Computed values

Formula & Space group & Functional & Field gradient Vzz (Co) [×10²¹ V/m²] & Field gradient's asymmetry (Co) & Quadrupole coupling size (Co) [MHz] & Highest NQR line (Co) [MHz] & Field gradient Vzz (Al) [×10²¹ V/m²] \\
\hline
AlCo₃Fe₅Zr₃ & R3m, rhombohedral & r2SCAN meta-GGA & -4.80 & 1 & 48.8 & 9.33 & -0.04 \\